Simulation summary

When KO4Se (P-1, triclinic) is calculated with PBEsol, the cell volume V is 210.2 Å³, the number of formula units Z is 2 and the volume per atom is 17.51 Å³.